PBE predicts that tin lead silicide (Sn<sub>2</sub>PbSi<sub>5</sub>) (Cm) has a unit cell volume (Z = 2) of 420.7 Å³.
SevenNet-0 (machine-learned potential) gives aluminum gallium titanium oxide (AlGa<sub>3</sub>TiO<sub>8</sub>) (Cm) a conventional cell volume of 293.2 Å³ and a number of atoms in the cell of 26.
r2SCAN gives sphalerite (zinc(II) sulfide) a conventional cell volume (8 atoms) of 156.6 Å³.
PBE predicts that SrB2 (P6/mmm) has a unit cell volume (3 atoms) of 42.09 Å³.